Simulation summary

YScRh (P6̄2m); r²SCAN; stiffness matrix element C11 116 GPa; stiffness matrix element C12 76.0 GPa; stiffness matrix element C13 76.4 GPa; stiffness matrix element C33 96.5 GPa; stiffness matrix element C44 10.7 GPa